Calculated properties

* LaPdGeSi₂ (space group I4mm): DFT (r2SCAN) ρλ along the worst axis 51.2 ×10⁻¹⁶ Ω m²